Computed values

With GGA-PBEsol, we obtain for CoMn (No. 51) a unit cell volume of 40.28 Å³ and a number of formula units Z of 2. Calculations on cubic perovskite VBaO3 with MACE-MPA-0 (machine-learned potential) yield a unit cell volume of 64.39 Å³, a number of formula units Z of 1 and a volume per atom of 12.88 Å³. Calculations on CuBa4 (No. 221) with HSE yield a unit cell volume (5 atoms) of 286.8 Å³. Calculations on WLuN3 (No. 161) with HSE yield a unit cell volume (hexagonal axes) of 362.0 Å³, a number of formula units Z of 6 and a volume per atom of 12.07 Å³. With r²SCAN, we obtain for SnZnCl6 (No. 148) a unit cell volume (hexagonal axes, 24 atoms) of 553.9 Å³. With GGA-PBE, we obtain for KClO4 (potassium perchlorate) (No. 11) a unit cell volume of 200.8 Å³ and a number of atoms in the cell of 12. Calculations on Al12P6BiSb4As (No. 8) with MACE-MPA-0 (machine-learned potential) yield a unit cell volume of 1170 Å³, a number of atoms in the cell of 48 and a volume per atom of 24.38 Å³. With optB86b-vdW, we obtain for ZrB12 (Fm-3m) a unit cell volume of 405.6 Å³ and a number of formula units Z of 4. With r²SCAN, we obtain for Ba4O3F2 (No. 12) a unit cell volume of 421.9 Å³ and a number of atoms in the cell of 18. With r²SCAN, we obtain for NbRu2Zn (P4/mmm) a unit cell volume of 58.20 Å³ and a number of formula units Z of 1. Calculations on Mo2W3Si10 (No. 12) with GGA-PBEsol yield a unit cell volume of 400.3 Å³, a number of formula units Z of 2 and a volume per atom of 13.34 Å³. Calculations on Hf2Ag2O5 (No. 123) with GGA-PBE yield a unit cell volume of 132.6 Å³ and a number of formula units Z of 1. With r²SCAN+rVV10, we obtain for HoLiS2 (No. 166) a unit cell volume (hexagonal axes) of 237.6 Å³ and a number of atoms in the cell of 12. With r²SCAN, we obtain for InCu3O3 (No. 13) a unit cell volume of 177.5 Å³, a number of formula units Z of 2 and a volume per atom of 12.68 Å³. Calculations on IrCoCdSi (P4mm) with PET-OMat-S (machine-learned potential) yield a unit cell volume (4 atoms) of 56.18 Å³. Calculations on InMg2SrGe (No. 107) with r²SCAN+SOC yield a unit cell volume (10 atoms) of 254.8 Å³.